Q: What does r²SCAN give for Ba3Pb3Ti5GeO18 (space group Cm, monoclinic)?
A: The mass density is 6.92 g cm⁻³, the E_hull (compound itself excluded from the hull) is 26 meV/atom and the cohesive energy (E_coh) is 5.90 eV/atom.

Q: What does r²SCAN give for BaRhIrCu intermetallic (space group R3m, rhombohedral)?
A: The net magnetic moment μ is 0.2 μB/atom.

Task: estimate the r²SCAN result for La5Ir2Cu intermetallic (space group I4/mcm, tetragonal).
Answer: nearest-neighbour bond length d(La–Ir) 2.94 angstrom and nearest-neighbour bond length d(La–Cu) 3.39 angstrom

Task: estimate the r2SCAN+U+rVV10 result for barium cobalt chloride (Ba2CoCl6) (space group P21/c, monoclinic).
Answer: energy above the hull (EAH) 8 meV/atom and mass density 3.89 g cm⁻³

Q: What does r2SCAN shifted to the HSE06 gap+SOC give for Tl4BiCl7 (space group C2/m)?
A: The refractive index in the long-wavelength limit is 2.20, the high-frequency dielectric constant ε∞ is 4.82, the refractive index n (λ = 589 nm) is 2.49, the static electronic birefringence is 0.150, the optical birefringence at 589 nm is 0.548 and the direct absorption onset at α = 1 μm⁻¹ is 2.14 eV.

Q: What does r2SCAN+rVV10 give for the (101) face of Ba2GeTe2Se2 (space group P21/m, monoclinic)?
A: The surface energy per unit area is 0.4 J m-2.

Q: What does r²SCAN give for potassium zinc antimonide (K4ZnSb2) (space group R-3m, rhombohedral) ((10-10) biaxial strain, ε = -2%)?
A: The εzz (z normal to the (10-10) plane) is 1.293 %.

Q: What does r2SCAN+rVV10 give for melt-quenched amorphous SiYON (23.1 at.% Si, 14.8 at.% Y, 49.7 at.% O and 12.4 at.% N) (remark: a learned potential made the glass; this method failed its lab check; its conductivities tend to be low)?
A: The Allen-Feldman thermal conductivity at 600 K is 0.922 W/m·K.